First-principles data

When orthorhombic HfTa2SiGe [Pmc21] is calculated with DFT (r2SCAN), the average distance between Ge and its 9 nearest neighbours is 2.688 Å.